## geikielite (magnesium titanate) (space group R-3, No. 148), antisite titanium on the magnesium sublattice, at the defect's most favorable μ limit
r2SCAN with HSE06 band edges results
remark: further charges may be stable
E_form (E_F at midgap): -2.50 eV

## Ca4GeN4 (space group P21/c, No. 14), hydrogen interstitial defect, at the defect's most favorable μ limit
r2SCAN with HSE06 band edges results
E_form (E_F at midgap): 0.24 eV